DFT results

HgZnS2 in P-4m2, F_S defect, in the growth that favours it most by r2SCAN with HSE06 band edges -> defect formation energy ΔHD,q (q = +1, EF = EV) -0.18 eV, defect formation energy ΔHD,q (q = -1, EF = EV) 2.16 eV
ZnMo2O7 in P2_1, Co_Zn defect, in the growth that favours it most by r2SCAN with HSE06 band edges -> defect formation energy ΔHD,q (q = +3, EF = EV) -2.53 eV, defect formation energy ΔHD,q (q = +2, EF = EV) -2.48 eV, defect formation energy ΔHD,q (q = +1, EF = EV) -1.80 eV, defect formation energy ΔHD,q (q = -1, EF = EV) 4.25 eV
rubidium hexachloroplatinate in Fm-3m, Pt_i defect, in the growth that favours it most by r2SCAN+rVV10 with HSE06 band edges (remark: further charges may be stable) -> defect formation energy ΔHD,q (q = -2, EF = EV) 7.18 eV
CaCuAs in P63/mmc, La on Ca's site, in the growth that favours it most by r2SCAN with HSE06 band edges -> defect formation energy ΔHD,q (q = +1, EF = EV) 0.74 eV
Cu2CdGeSe2S2 in Fmm2, In_Cd defect, in the growth that favours it most by r2SCAN with HSE06 band edges -> defect formation energy ΔHD,q (q = +1, EF = EV) -0.28 eV, defect formation energy ΔHD,q (q = 0, EF = EV) 0.92 eV, defect formation energy ΔHD,q (q = -1, EF = EV) 2.73 eV
sillimanite (Al2SiO5) in Pnma, orthorhombic, substitutional samarium on the aluminum site, Wyckoff 4c, x = 0.15, y = 0.25, z = 0.36, in the chemical potential limit that most favors the defect by r2SCAN with HSE06 band edges -> defect formation energy ΔHD,q (q = +1, EF = EV) 1.54 eV, defect formation energy ΔHD,q (q = 0, EF = EV) 3.02 eV, defect formation energy ΔHD,q (q = -1, EF = EV) 10.10 eV, defect formation energy ΔHD,q (q = -2, EF = EV) 16.69 eV
RuMo2Se4 in P-1, F on Se's site, site 2i at 0.28 0.79 0.78, in the growth that favours it most by r2SCAN with HSE06 band edges (remark: further charges may be stable) -> defect formation energy ΔHD,q (q = +1, EF = EV) 0.67 eV, defect formation energy ΔHD,q (q = 0, EF = EV) 1.32 eV
Sr6TiO8 in Fm-3m, Va_Sr defect, in the growth that favours it most by r2SCAN with HSE06 band edges -> defect formation energy ΔHD,q (q = +1, EF = EV) 2.30 eV, defect formation energy ΔHD,q (q = -1, EF = EV) 3.74 eV, defect formation energy ΔHD,q (q = -2, EF = EV) 5.09 eV
SbSe2 in C2/m, Va_Sb defect, in the growth that favours it most by r2SCAN+rVV10 with HSE06 band edges -> defect formation energy ΔHD,q (q = +3, EF = EV) 0.36 eV, defect formation energy ΔHD,q (q = +1, EF = EV) 0.35 eV, defect formation energy ΔHD,q (q = -1, EF = EV) 1.75 eV, defect formation energy ΔHD,q (q = -3, EF = EV) 2.52 eV
Mg4TiN4 in P-1, Li_Mg defect, site 2i at 0.24 0.98 0.09, in the growth that favours it most by r2SCAN with HSE06 band edges (remark: further charges may be stable) -> defect formation energy ΔHD,q (q = 0, EF = EV) 1.68 eV, defect formation energy ΔHD,q (q = -1, EF = EV) 2.43 eV
monoclinic zirconia in P2_1/c, Li_i defect, in the growth that favours it most by r2SCAN with HSE06 band edges (remark: further charges may be stable) -> defect formation energy ΔHD,q (q = +1, EF = EV) -3.27 eV
KNaS in Pnma, S vacancy, in the growth that favours it most by r2SCAN with HSE06 band edges (remark: further charges may be stable) -> defect formation energy ΔHD,q (q = +2, EF = EV) -3.08 eV, defect formation energy ΔHD,q (q = +1, EF = EV) -1.71 eV, defect formation energy ΔHD,q (q = 0, EF = EV) 0.97 eV
BaHgSe2 in Pmc2_1, Ba_Hg defect, site 2b at 0.5 0.14 0.51, in the growth that favours it most by r2SCAN+rVV10 with HSE06 band edges -> defect formation energy ΔHD,q (q = +2, EF = EV) 1.35 eV, defect formation energy ΔHD,q (q = +1, EF = EV) 0.94 eV, defect formation energy ΔHD,q (q = 0, EF = EV) 1.29 eV, defect formation energy ΔHD,q (q = -2, EF = EV) 5.00 eV
Sr2GaSbO6 in I4/m, Fe on Ga's site, in the growth that favours it most by r2SCAN with HSE06 band edges -> defect formation energy ΔHD,q (q = -1, EF = EV) 3.84 eV
silicon, Ta_i defect, in the growth that favours it most by r2SCAN with HSE06 band edges -> defect formation energy ΔHD,q (q = +3, EF = EV) 4.02 eV, defect formation energy ΔHD,q (q = +2, EF = EV) 3.44 eV, defect formation energy ΔHD,q (q = +1, EF = EV) 3.70 eV, defect formation energy ΔHD,q (q = 0, EF = EV) 4.34 eV, defect formation energy ΔHD,q (q = -1, EF = EV) 5.36 eV
α-antimony telluride, Va_Sb defect, in the growth that favours it most by r2SCAN+rVV10 with HSE06 band edges -> defect formation energy ΔHD,q (q = 0, EF = EV) 0.35 eV, defect formation energy ΔHD,q (q = -1, EF = EV) 0.35 eV, defect formation energy ΔHD,q (q = -2, EF = EV) 0.35 eV, defect formation energy ΔHD,q (q = -3, EF = EV) 0.36 eV